First-principles data

CrTa$_4$NbGe$_6$ (P2/m) by PBEsol+SOC (remark: another spin order may be lower) -> total magnetization 2.81 μB per formula unit
Nb3Co2Si (Fd-3m) by GGA-PBE -> total magnetization 0.05 μB per formula unit